Simulation summary

Task: estimate the r²SCAN+rVV10 result for monoclinic Au2GeTe2 in P2_1/c, #14.
Answer: cell volume V 573.2 Å³ and number of formula units Z 4

Task: estimate the LDA result for trigonal Ge3SiSn2 in P3m1, #156.
Answer: cell volume V 152.3 Å³, number of formula units Z 1 and volume per atom 25.38 Å³

Task: estimate the rev-vdW-DF2 result for CdZn2SSe2 in Cm.
Answer: cell volume V (Z = 2) 289.2 Å³

Task: estimate the PET-OMat-S (machine-learned potential) result for SrAgCuGe2 in I-4m2.
Answer: cell volume V 205.4 Å³ and number of atoms in the cell 10

Q: What does PBEsol give for trigonal ordered Ge0.25Si0.75 in P3m1, #156?
A: The cell volume V (4 atoms) is 82.46 Å³.

Task: estimate the r²SCAN0 result for cubic F6RbSr2Tl in Fm-3m, #225.
Answer: cell volume V (Z = 4) 832.8 Å³

Q: What does r2SCAN give for tetragonal Co4Pd4Zn in I4/mmm, #139?
A: The cell volume V (18 atoms) is 236.9 Å³.

Task: estimate the PET-OMat-S (machine-learned potential) result for cubic Ga4P3Sb in P-43m, #215.
Answer: cell volume V 184.0 Å³, number of formula units Z 1 and volume per atom 23.00 Å³

Q: What does PBEsol give for tetragonal CoGeZr in P4/nmm, #129?
A: The cell volume V (Z = 2) is 91.74 Å³.

Task: estimate the revPBE result for cubic NbP in F-43m, #216.
Answer: cell volume V 175.9 Å³ and number of atoms in the cell 8

Task: estimate the OFR2 result for orthorhombic Ag2RuW in Cmcm, #63.
Answer: cell volume V (Z = 4) 248.5 Å³

Task: estimate the r2SCAN result for orthorhombic Mg3MnTe4 in Pmn2_1, #31.
Answer: cell volume V 533.3 Å³ and number of formula units Z 2

Q: What does PET-OMAD-S (machine-learned potential) give for tetragonal Nb5Ru3 in P4/mmm, #123?
A: The cell volume V (Z = 1) is 128.3 Å³.

Task: estimate the r2SCAN result for tetragonal N2RuZr2 in I4/mmm, #139.
Answer: cell volume V 125.6 Å³ and number of atoms in the cell 10

Task: estimate the LDA result for rhombohedral CsH in R3m, #160.
Answer: cell volume V (hexagonal axes, Z = 6) 337.8 Å³

Task: estimate the HSE06 result for monoclinic AlF6Na3 in P2_1/c, #14.
Answer: cell volume V 237.4 Å³, number of formula units Z 2 and volume per atom 11.87 Å³

Task: estimate the r²SCANh result for hexagonal perovskite Ba5Nb4O15.
Answer: cell volume V (Z = 1) 343.4 Å³

Q: What does MACE-MPA-0 (machine-learned potential) give for rhombohedral Cd2Pb2S5Sn in R3m, #160?
A: The cell volume V (hexagonal axes) is 718.2 Å³ and the number of atoms in the cell is 30.

Task: estimate the MACE-MPA-0 (machine-learned potential) result for tetragonal C2Cr6GeZn in P4/mmm, #123.
Answer: cell volume V 114.0 Å³, number of formula units Z 1 and volume per atom 11.40 Å³

Task: estimate the MACE-MPA-0 (machine-learned potential) result for monoclinic FeNi2Pd2Pt in C2, #5.
Answer: cell volume V (Z = 2) 164.5 Å³

Task: estimate the HSE12s result for Mo2CrRuN4 in P-3m1.
Answer: cell volume V 75.27 Å³ and number of atoms in the cell 8

Task: estimate the r2SCAN result for trigonal FeHf3Mn2Sb6 in P-31m, #162.
Answer: cell volume V 276.3 Å³ and number of atoms in the cell 12

Task: estimate the r2SCAN result for monoclinic Ag3O3Tl in P2/c, #13.
Answer: cell volume V (Z = 4) 451.4 Å³ and volume per atom 16.12 Å³

Q: What does r2SCAN give for cubic Cu4Hf3Sn4 in P-43m, #215?
A: The cell volume V is 228.2 Å³, the number of formula units Z is 1 and the volume per atom is 20.75 Å³.

Task: estimate the SevenNet-l3i5 (machine-learned potential) result for rhombohedral B3C3Y in R3m, #160.
Answer: cell volume V (hexagonal axes) 203.8 Å³, number of formula units Z 3 and volume per atom 9.705 Å³

Q: What does MACE-MPA-0 (machine-learned potential) give for Ga8PAs7 in Cm?
A: The cell volume V (32 atoms) is 744.4 Å³.

Q: What does r²SCAN+rVV10 give for rhombohedral Po2Te3 in R-3m, #166?
A: The cell volume V (hexagonal axes) is 504.3 Å³ and the number of formula units Z is 3.

Q: What does PBEsol give for Ni2CuIn2 in P3m1?
A: The cell volume V (Z = 1) is 77.97 Å³.

Q: What does PBEsol give for Cu2AgSn in P-6m2?
A: The cell volume V is 69.26 Å³ and the number of formula units Z is 1.

Q: What does PBEsol give for orthorhombic Hf2O8SiTi in Cmm2, #35?
A: The cell volume V (24 atoms) is 257.1 Å³.

Q: What does r2SCAN give for tetragonal AuCaLi3 in I4mm, #107 (remark: doubtful: two programs disagree under PBEsol)?
A: The cell volume V (Z = 2) is 227.4 Å³.

Q: What does PBE give for hexagonal Al2Cu7Ga2 in P-6m2, #187?
A: The cell volume V is 150.9 Å³ and the number of atoms in the cell is 11.